Simulation summary

## cubic ordered Mg0.125Zn0.875Se (F-43m, #216), Se 3d5/2 level
HSE06 results
binding energy from the valence band top: 52.42 eV